Computed values

Within r2SCAN+rVV10, BaSbS2F in P-1, #2 is found to have a Bader volume averaged over Ba sites of 24.0 Å3, a Bader volume averaged over Sb sites of 26.2 Å3, a Bader volume averaged over S sites of 30.4 Å3 and a Bader volume averaged over F sites of 14.2 Å3.
Within r2SCAN, AlIn3Ca4 in P4/mmm, #123 is found to have a Bader volume averaged over Ca sites of 15.5 Å3, a Bader volume averaged over In sites of 40.6 Å3 and a Bader volume averaged over Al sites of 37.6 Å3.
Within r2SCAN, ZrTi3Rh6 in P21/m is found to have a Bader volume averaged over Zr sites of 13.1 Å3, a Bader volume averaged over Ti sites of 9.1 Å3 and a Bader volume averaged over Rh sites of 18.3 Å3.
Ba2LaNpS6 in P21/c was studied in r2SCAN+rVV10, where its Bader volume averaged over Ba sites equals 27.6 Å3, its Bader volume averaged over La sites equals 20.8 Å3, its Bader volume averaged over Np sites equals 17.9 Å3 and its Bader volume averaged over S sites equals 32.0 Å3.
Within r2SCAN+rVV10, C10H16BrCuN4S2 in C2/c is found to have a Bader volume averaged over N sites of 10.8 Å3, a Bader volume averaged over H sites of 6.3 Å3, a Bader volume averaged over Cu sites of 18.6 Å3, a Bader volume averaged over C sites of 9.5 Å3, a Bader volume averaged over S sites of 29.4 Å3 and a Bader volume averaged over Br sites of 38.6 Å3.
Ta3Ru5B2 in P4/mbm was studied in r2SCAN, where its Bader volume averaged over Ta sites equals 13.0 Å3, its Bader volume averaged over Ru sites equals 15.7 Å3 and its Bader volume averaged over B sites equals 7.3 Å3.
HgPd2Cs in R-3m, #166 was studied in r2SCAN, where its Bader volume averaged over Cs sites equals 42.2 Å3, its Bader volume averaged over Pd sites equals 24.5 Å3 and its Bader volume averaged over Hg sites equals 28.5 Å3.
C9H11NO5S in P21, #4 was studied in r2SCAN+rVV10, where its Bader volume averaged over C sites equals 10.0 Å3, its Bader volume averaged over H sites equals 4.8 Å3, its Bader volume averaged over O sites equals 17.3 Å3, its Bader volume averaged over N sites equals 12.3 Å3 and its Bader volume averaged over S sites equals 5.2 Å3.
CaPdF4 in I-4m2 was studied in r2SCAN, where its Bader volume averaged over Ca sites equals 11.7 Å3, its Bader volume averaged over Pd sites equals 18.0 Å3 and its Bader volume averaged over F sites equals 14.2 Å3.
Within r2SCAN, Ca3Rb4H10 in I4/mmm, #139 is found to have a Bader volume averaged over Rb sites of 29.7 Å3, a Bader volume averaged over Ca sites of 14.4 Å3 and a Bader volume averaged over H sites of 16.9 Å3.
Within r2SCAN, RuCoP4 in P2/m, #10 is found to have a Bader volume averaged over Co sites of 9.9 Å3, a Bader volume averaged over Ru sites of 13.9 Å3 and a Bader volume averaged over P sites of 14.7 Å3.
Within r2SCAN+rVV10, Sn2Te5 in C2/m is found to have a Bader volume averaged over Sn sites of 27.4 Å3 and a Bader volume averaged over Te sites of 38.1 Å3.
Y6GeSb3Se2 in C2/m, #12 was studied in r2SCAN+rVV10, where its Bader volume averaged over Y sites equals 16.4 Å3, its Bader volume averaged over Ge sites equals 36.1 Å3, its Bader volume averaged over Sb sites equals 40.4 Å3 and its Bader volume averaged over Se sites equals 33.5 Å3.
NpY3Cs4Te8 in R-3m, #166 was studied in r2SCAN+rVV10, where its Bader volume averaged over Cs sites equals 40.0 Å3, its Bader volume averaged over Y sites equals 16.9 Å3, its Bader volume averaged over Np sites equals 23.9 Å3 and its Bader volume averaged over Te sites equals 49.6 Å3.
Within r2SCAN, AlInAg2Y4 in R-3m, #166 is found to have a Bader volume averaged over Y sites of 17.6 Å3, a Bader volume averaged over Ag sites of 29.7 Å3, a Bader volume averaged over In sites of 35.8 Å3 and a Bader volume averaged over Al sites of 32.5 Å3.
2H-CuAlO2 in P63/mmc was studied in r2SCAN, where its Bader volume averaged over Cu sites equals 13.1 Å3, its Bader volume averaged over Al sites equals 3.1 Å3 and its Bader volume averaged over O sites equals 11.7 Å3.
Rh4MgSr2Sb3 in P-4m2, #115 was studied in r2SCAN, where its Bader volume averaged over Sr sites equals 18.4 Å3, its Bader volume averaged over Mg sites equals 6.5 Å3, its Bader volume averaged over Rh sites equals 24.3 Å3 and its Bader volume averaged over Sb sites equals 24.8 Å3.
AgFr2SbBr6 in Fm-3m, #225 was studied in r2SCAN+rVV10, where its Bader volume averaged over Fr sites equals 43.6 Å3, its Bader volume averaged over Ag sites equals 18.9 Å3, its Bader volume averaged over Sb sites equals 20.1 Å3 and its Bader volume averaged over Br sites equals 37.0 Å3.
Within r2SCAN+U+rVV10, In2MnPbBr6 in P21/c, #14 is found to have a Bader volume averaged over Pb sites of 24.8 Å3, a Bader volume averaged over Mn sites of 12.3 Å3, a Bader volume averaged over In sites of 29.7 Å3 and a Bader volume averaged over Br sites of 36.2 Å3.
Pt2Pd9Co in P4/mmm, #123 was studied in r2SCAN, where its Bader volume averaged over Co sites equals 11.0 Å3, its Bader volume averaged over Pd sites equals 14.7 Å3 and its Bader volume averaged over Pt sites equals 16.9 Å3.
CrNaSe2 in R-3m, #166 was studied in r2SCAN, where its Bader volume averaged over Na sites equals 9.4 Å3, its Bader volume averaged over Cr sites equals 10.9 Å3 and its Bader volume averaged over Se sites equals 31.3 Å3.
Within r2SCAN, BiIn5Mg4 in Pmmm, #47 is found to have a Bader volume averaged over Mg sites of 9.0 Å3, a Bader volume averaged over In sites of 35.1 Å3 and a Bader volume averaged over Bi sites of 31.6 Å3.
Within r2SCAN, tetragonal AgO is found to have a Bader volume averaged over Ag sites of 15.9 Å3 and a Bader volume averaged over O sites of 11.0 Å3.
Within r2SCAN, sulvanite-type NbCu3S4 is found to have a Bader volume averaged over Cu sites of 14.2 Å3, a Bader volume averaged over Nb sites of 12.7 Å3 and a Bader volume averaged over S sites of 27.4 Å3.
Within r2SCAN, Al3ScTh2 in P63/mmc, #194 is found to have a Bader volume averaged over Th sites of 27.9 Å3, a Bader volume averaged over Sc sites of 12.7 Å3 and a Bader volume averaged over Al sites of 23.3 Å3.
PdMgLa2 in P4/mmm, #123 was studied in r2SCAN, where its Bader volume averaged over La sites equals 26.9 Å3, its Bader volume averaged over Mg sites equals 29.0 Å3 and its Bader volume averaged over Pd sites equals 29.8 Å3.
Within r2SCAN, Y2C in Fd-3m is found to have a Bader volume averaged over Y sites of 21.3 Å3 and a Bader volume averaged over C sites of 22.0 Å3.
Zn6Ni6Ca in Immm, #71 was studied in r2SCAN, where its Bader volume averaged over Ca sites equals 12.2 Å3, its Bader volume averaged over Ni sites equals 13.1 Å3 and its Bader volume averaged over Zn sites equals 13.4 Å3.
SrCa6Mg5 in Cmmm was studied in r2SCAN, where its Bader volume averaged over Sr sites equals 29.2 Å3, its Bader volume averaged over Ca sites equals 19.6 Å3 and its Bader volume averaged over Mg sites equals 52.0 Å3.
BeCdTe2 in I-42d, #122 was studied in r2SCAN+rVV10, where its Bader volume averaged over Cd sites equals 23.6 Å3, its Bader volume averaged over Be sites equals 3.1 Å3 and its Bader volume averaged over Te sites equals 42.2 Å3.
Within r2SCAN+rVV10, LaLiCl4 in I41/a, #88 is found to have a Bader volume averaged over Li sites of 3.7 Å3, a Bader volume averaged over La sites of 19.9 Å3 and a Bader volume averaged over Cl sites of 30.6 Å3.
Within r2SCAN+rVV10, BaCaLa2Se4 in P2/m is found to have a Bader volume averaged over Ba sites of 26.4 Å3, a Bader volume averaged over Ca sites of 14.9 Å3, a Bader volume averaged over La sites of 23.9 Å3 and a Bader volume averaged over Se sites of 36.4 Å3.